Au3In2Ga2 [C2/m, No. 12]; DFT (r2SCAN); width of hyperbolic range: 0.00 eV; mean interband ε2 from 800 to 2500 nm: 54
Sb5Se [Imm2, No. 44]; r²SCAN+rVV10; width of hyperbolic range: 0.00 eV; mean interband ε2 from 800 to 2500 nm: 71
Sr2Au3Zn4Bi [P-4m2, No. 115]; DFT (r2SCAN); width of hyperbolic range: 0.00 eV; mean interband ε2 from 800 to 2500 nm: 40
Pd2CuAu3In3 [P-62m]; DFT (r2SCAN); width of hyperbolic range: 0.00 eV; mean interband ε2 from 800 to 2500 nm: 56
Pd2GeAs [Pmc21, No. 26]; DFT (r2SCAN); width of hyperbolic range: 0.00 eV; mean interband ε2 from 800 to 2500 nm: 46
Ba2Rh2Ga3 [C2/m, No. 12]; DFT (r2SCAN); width of hyperbolic range: 0.00 eV; mean interband ε2 from 800 to 2500 nm: 34
Mg3Ru2Ga3 [P-62m, No. 189]; DFT (r2SCAN); width of hyperbolic range: 0.00 eV; mean interband ε2 from 800 to 2500 nm: 37
NbRhIn [Immm, No. 71]; DFT (r2SCAN); width of hyperbolic range: 0.00 eV; mean interband ε2 from 800 to 2500 nm: 40
YPd [Pnma, No. 62]; DFT (r2SCAN); width of hyperbolic range: 0.00 eV; mean interband ε2 from 800 to 2500 nm: 34
Ca2Pt4AuGa3 [P-4m2, No. 115]; DFT (r2SCAN); width of hyperbolic range: 0.00 eV; mean interband ε2 from 800 to 2500 nm: 39
Sr2Pt3Zn5 [Ibam, No. 72]; DFT (r2SCAN); width of hyperbolic range: 0.00 eV; mean interband ε2 from 800 to 2500 nm: 41
Mg8Ni2Ir [C2/m, No. 12]; DFT (r2SCAN); width of hyperbolic range: 0.00 eV; mean interband ε2 from 800 to 2500 nm: 41
Ca2LaAu3 [P4/mmm]; DFT (r2SCAN); width of hyperbolic range: 0.00 eV; mean interband ε2 from 800 to 2500 nm: 29
Sc4Pt5 [P63/mcm, No. 193]; DFT (r2SCAN); width of hyperbolic range: 0.00 eV; mean interband ε2 from 800 to 2500 nm: 44
Ni2Cu [I4/mmm, No. 139]; DFT (r2SCAN); width of hyperbolic range: 0.00 eV; mean interband ε2 from 800 to 2500 nm: 63
In8Sn2Bi [C2/m]; DFT (r2SCAN); width of hyperbolic range: 0.00 eV; mean interband ε2 from 800 to 2500 nm: 91
MgB [Fmmm]; DFT (r2SCAN); width of hyperbolic range: 1.03 eV; mean interband ε2 from 800 to 2500 nm: 35
Sr2Pt4Ge3As [P-4m2, No. 115]; DFT (r2SCAN); width of hyperbolic range: 0.00 eV; mean interband ε2 from 800 to 2500 nm: 35
Ca2Ir3PtSi4 [P-4m2, No. 115]; DFT (r2SCAN); width of hyperbolic range: 0.00 eV; mean interband ε2 from 800 to 2500 nm: 46
Ca2Pt2Zn [C2/c, No. 15]; DFT (r2SCAN); width of hyperbolic range: 0.00 eV; mean interband ε2 from 800 to 2500 nm: 32
Hf2WB6 [P6/mmm, No. 191]; DFT (r2SCAN); width of hyperbolic range: 0.00 eV; mean interband ε2 from 800 to 2500 nm: 31
Ni2CuGe4 [R-3m]; DFT (r2SCAN); width of hyperbolic range: 0.00 eV; mean interband ε2 from 800 to 2500 nm: 37
Mg5RuZn6 [Cmmm, No. 65]; DFT (r2SCAN); width of hyperbolic range: 0.00 eV; mean interband ε2 from 800 to 2500 nm: 46
ZrAgZn [C2/m]; DFT (r2SCAN); width of hyperbolic range: 0.00 eV; mean interband ε2 from 800 to 2500 nm: 35